We ran DD-RSH-CAM on F incorporated on the Se sublattice (F$_{Se}$) in Cu$_2$ZnSnSe$_3$S [P1] (site at 0.16 0.64 0.78, multiplicity 1, Wyckoff letter a) and found that its ε(+/-) − E$_v$ is 0.88 eV and its E$_c$ − ε(+/-) is 0.33 eV.
We ran r2SCAN with HSE06 band edges on a W monovacancy (V$_{W}$) in Ag$_2$W$_2$O$_7$ [P$\bar{1}$] (Wyck. 2i, x/a = 0.23, y/b = 0.25, z/c = 0.72) and found that its ε(-/2-) − E$_v$ is 0.74 eV, its E$_c$ − ε(-/2-) is 2.12 eV, its ε(2-/3-) − E$_v$ is 2.51 eV, its E$_c$ − ε(2-/3-) is 0.34 eV, its ε(5-/6-) − E$_v$ is 2.69 eV and its E$_c$ − ε(5-/6-) is 0.17 eV.
We ran DD-RSH-CAM on Mg incorporated on the Ga sublattice (Mg$_{Ga}$) in Ga$_4$SiO$_8$ [C2/m] (Wyck. 4i, x/a = 0.24, y/b = 0, z/c = 0.64) (remark: further charges may be stable) and found that its ε(0/-) − E$_v$ is 2.14 eV and its E$_c$ − ε(0/-) is 4.19 eV.
We ran DD-RSH-CAM on interstitial H in KNa2P3O9 [P-1] and found that its ε(+/-) − E$_v$ is 6.31 eV and its E$_c$ − ε(+/-) is 4.06 eV.
When an Al monovacancy (V$_{Al}$) in a-O$_{0.6}$Al$_{0.4}$ (averaged over sites) is calculated with r2SCAN (remark: the same calculation in HSE06 failed its lab check; a learned potential made the glass), the ε(-/2-) − E$_v$ is 1.15 eV, the ε(2-/3-) − E$_v$ is 1.54 eV and the ε(-/3-) − E$_v$ is 1.35 eV.
When a F-on-Sb antisite (F$_{Sb}$) in SrMgSbF [P4/nmm] is calculated with HSE06, the ε(2+/+) − E$_v$ is 0.78 eV, the E$_c$ − ε(2+/+) is 0.91 eV, the ε(+/0) − E$_v$ is 0.91 eV and the E$_c$ − ε(+/0) is 0.77 eV.
When Sb vacancy in Ba3Sb2S7 [C2/c] (site 8f at 0.23 0.03 0.99) is calculated with r2SCAN+rVV10 with HSE06 band edges (remark: further charges may be stable), the ε(2+/+) − E$_v$ is 0.11 eV, the E$_c$ − ε(2+/+) is 2.68 eV, the ε(+/-) − E$_v$ is 1.38 eV and the E$_c$ − ε(+/-) is 1.41 eV.
We ran HSE06 on a Se-on-Hg antisite (Se$_{Hg}$) in Mg$_2$HgSe$_3$ [Cc] (remark: further charges may be stable) and found that its ε(2+/+) − E$_v$ is 0.39 eV, its E$_c$ − ε(2+/+) is 1.81 eV, its ε(+/0) − E$_v$ is 0.62 eV, its E$_c$ − ε(+/0) is 1.57 eV, its ε(0/2-) − E$_v$ is 1.87 eV and its E$_c$ − ε(0/2-) is 0.33 eV.
When interstitial O in rutile HfO2 [P42/mnm] is calculated with r2SCAN with HSE06 band edges, the ε(0/2-) − E$_v$ is 2.13 eV and the E$_c$ − ε(0/2-) is 3.51 eV.
We ran DD-RSH-CAM on an In-on-Ba antisite (In$_{Ba}$) in BaIn$_2$O$_4$ [P2$_1$/m] (remark: further charges may be stable) and found that its ε(+/-) − E$_v$ is 3.53 eV and its E$_c$ − ε(+/-) is 1.50 eV.
When Cr on Ge's site in delta-GeS2 [I41/acd] is calculated with HSE06, the ε(+/0) − E$_v$ is 0.16 eV, the E$_c$ − ε(+/0) is 3.20 eV, the ε(0/-) − E$_v$ is 1.75 eV, the E$_c$ − ε(0/-) is 1.61 eV, the ε(-/2-) − E$_v$ is 3.17 eV and the E$_c$ − ε(-/2-) is 0.18 eV.
When a Zn self-interstitial (Zn$_{i}$) in HgZn$_2$Te$_3$ [Cc] is calculated with r2SCAN+rVV10 with HSE06 band edges (remark: further charges may be stable), the ε(+/0) − E$_v$ is 1.38 eV and the E$_c$ − ε(+/0) is 0.06 eV.
We ran DD-RSH-CAM on an O monovacancy (v$_{O}$) in Ga$_3$VO$_7$ [R3m] (crystallographic site 9b, atomic coordinates (0.2, 0.8, 0.77)) (remark: further charges may be stable; The perfect crystal gains by a distortion that a defect or a carrier set off in another calculation, so it is probably unstable at 0 K, and these numbers are for the undistorted form) and found that its ε(2+/+) − E$_v$ is 3.31 eV and its E$_c$ − ε(2+/+) is 3.42 eV.
We ran HSE06 on S incorporated on the O sublattice (S$_{O}$) in beta-TeO$_3$ and found that its ε(4+/3+) − E$_v$ is 0.36 eV, its E$_c$ − ε(4+/3+) is 2.57 eV, its ε(3+/2+) − E$_v$ is 1.34 eV and its E$_c$ − ε(3+/2+) is 1.59 eV.
We ran HSE06 on interstitial Ir in AgIr(SO4)2 [C2/m] and found that its ε(3+/0) − E$_v$ is 0.29 eV, its E$_c$ − ε(3+/0) is 3.33 eV, its ε(0/-) − E$_v$ is 3.11 eV and its E$_c$ − ε(0/-) is 0.51 eV.
We ran r2SCAN+rVV10 with HSE06 band edges on a Cl monovacancy (V$_{Cl}$) in Cd$_2$AsCl$_2$ [P2$_1$/c] (Wyck. 4e, frac. coords [0.42, 0.2, 0.92]) and found that its ε(+/-) − E$_v$ is 0.98 eV and its E$_c$ − ε(+/-) is 0.92 eV.
When Li in an interstitial position (Li$_{i}$) in a-O$_{0.5714}$Al$_{0.2857}$Mg$_{0.1429}$ (averaged over sites) is calculated with r2SCAN (remark: the same calculation in HSE06 failed its lab check; a learned potential made the glass), the ε(+/0) − E$_v$ is 4.16 eV.
We ran DD-RSH-CAM on Mg incorporated on the Ga sublattice (Mg$_{Ga}$) in La$_3$GaO$_6$ [Cmc2$_1$] (remark: further charges may be stable) and found that its ε(0/-) − E$_v$ is 2.01 eV and its E$_c$ − ε(0/-) is 4.73 eV.
When Ti incorporated on the La sublattice (Ti$_{La}$) in LaHPo [P$\bar{6}$m2] is calculated with HSE06, the ε(+/0) − E$_v$ is 1.07 eV, the E$_c$ − ε(+/0) is 1.16 eV, the ε(0/-) − E$_v$ is 1.60 eV and the E$_c$ − ε(0/-) is 0.63 eV.
When a S monovacancy (V$_{S}$) in NdPS [Pnma] (Wyck. 4c, x/a = 0.48, y/b = 0.25, z/c = 0.69) is calculated with HSE06 (remark: 4f levels left out), the ε(2+/+) − E$_v$ is 0.70 eV, the E$_c$ − ε(2+/+) is 0.06 eV, the ε(+/0) − E$_v$ is 0.75 eV and the E$_c$ − ε(+/0) is 0.02 eV.
When F incorporated on the O sublattice (F$_{O}$) in Bi$_3$Ga$_5$O$_{12}$ [Ia$\bar{3}$d] is calculated with r2SCAN with HSE06 band edges (remark: further charges may be stable), the ε(+/-) − E$_v$ is 3.63 eV and the E$_c$ − ε(+/-) is 0.77 eV.
We ran HSE06 on Te incorporated on the As sublattice (Te$_{As}$) in zinc blende InAs and found that its ε(+/0) − E$_v$ is 0.43 eV and its E$_c$ − ε(+/0) is 0.00 eV.
When a Cu monovacancy (V$_{Cu}$) in chalcopyrite CuGaSe$_2$ is calculated with r2SCAN with HSE06 band edges, the ε(0/-) − E$_v$ is 0.05 eV and the E$_c$ − ε(0/-) is 1.30 eV.
When a La-on-W antisite (La$_{W}$) in La$_6$WO$_{12}$ [R$\bar{3}$] is calculated with r2SCAN with HSE06 band edges (remark: further charges may be stable), the ε(2-/3-) − E$_v$ is 1.09 eV and the E$_c$ − ε(2-/3-) is 3.48 eV.
We ran r2SCAN on a defect pair of C incorporated on the O sublattice and Zr incorporated on the Si sublattice (C$_{O}$–Zr$_{Si}$) in quartz (SiO$_2$) [P3$_2$21] (remark: C_O–Zr_Si(+4) has rearranged away from the named sites; C_O–Zr_Si(+4) may not be converged; C_O–Zr_Si(+3) has rearranged away from the named sites; C_O–Zr_Si(+3) may not be converged; the host may rearrange around C_O–Zr_Si(+4); a lower state of C_O–Zr_Si(+4) may be missing) and found that its ε(4+/3+) − E$_v$ is -0.56 eV.
When Li on Cd's site in Ag2CdSiTe4 [I-42m] is calculated with HSE06, the ε(0/-) − E$_v$ is 0.04 eV and the E$_c$ − ε(0/-) is 1.07 eV.
We ran r2SCAN+rVV10 with HSE06 band edges on Sb on N's site in Ba3Sr3Sb2N2 [P63/mmc] (remark: further charges may be stable) and found that its ε(2+/0) − E$_v$ is 0.29 eV and its E$_c$ − ε(2+/0) is 1.05 eV.
We ran DD-RSH-CAM on N incorporated on the Te sublattice (N$_{Te}$) in MgInAlTe$_4$ [I$\bar{4}$] (remark: further charges may be stable) and found that its ε(0/-) − E$_v$ is 0.69 eV and its E$_c$ − ε(0/-) is 1.83 eV.
When a S-on-Br antisite (S$_{Br}$) in BiCdS$_2$Br [C2/m] is calculated with r2SCAN with HSE06 band edges, the ε(3+/-) − E$_v$ is 0.77 eV and the E$_c$ − ε(3+/-) is 1.81 eV.
When Ag on Cd's site in CdPdF6 [R-3] is calculated with r2SCAN with HSE06 band edges, the ε(0/-) − E$_v$ is 2.68 eV and the E$_c$ − ε(0/-) is 1.41 eV.
When Mg incorporated on the Cu sublattice (Mg$_{Cu}$) in NaCuZrS$_3$ [Cmcm] is calculated with DD-RSH-CAM (remark: further charges may be stable), the ε(+/0) − E$_v$ is 1.73 eV and the E$_c$ − ε(+/0) is 0.01 eV.
When Ge on As's site in RhSbAs [P21/c] is calculated with HSE06, the ε(0/-) − E$_v$ is 0.00 eV and the E$_c$ − ε(0/-) is 0.59 eV.